EuCd2As2 (space group #164); r2SCAN+rVV10; current spin polarization -6 %